hybrid DFT (HSE06) gives CeY₂UO₈ (Pmmm, #47) a calculated minimum direct band gap of 2.85 eV, a calculated band gap including spin-orbit coupling of 2.72 eV and a calculated direct band gap with SOC of 2.75 eV.
hybrid DFT (HSE06) gives Tl2S5 (P212121) a calculated minimum direct band gap of 2.55 eV, a calculated band gap including spin-orbit coupling of 2.29 eV and a calculated direct band gap with SOC of 2.38 eV. Measurements on Tl2S5 (phase not stated) find a band gap of 1.5 eV.